First-principles data

When tetragonal BaLaRu₂Ge₂ (P4mm) is calculated with DFT (r2SCAN), the plasma frequency is 2.33 eV, the rms Fermi velocity is 2.94 ×10⁵ m/s, the resistivity times mean free path is 27.5 ×10⁻¹⁶ Ω m², the lowest plasma frequency is 2.30 eV, the highest plasma frequency is 2.38 eV and the resistivity times mean free path along best axis is 24.9 ×10⁻¹⁶ Ω m².
We ran r2SCAN+U on cubic Mn₂Cm₂O₇ (Fd3̄m) and found that its colour CIELAB (L*) is 55, its colour CIELAB (a*) is 2, its colour CIELAB (b*) is 0.00 and its colour CIELAB (C*) is 2.
We ran r2SCAN+rVV10 on tetragonal Ag₂CuTaTe₄ (P4̄2m) and found that its energy of formation is -0.2 eV/atom.
When TbNi5Ge3 (Pnma) is calculated with DFT (r2SCAN), the electrons per atom (filled shells, Tb 5d) is 2.4, the band centre from the Fermi level (filled shells, Tb 5d) is -3.11 eV, the electrons per atom (filled shells, Ni 3d) is 8.9, the band centre from the Fermi level (filled shells, Ni 3d) is -2.11 eV, the electrons per atom (filled shells, Ge 4s) is 1.4 and the band centre from the Fermi level (filled shells, Ge 4s) is -9.61 eV.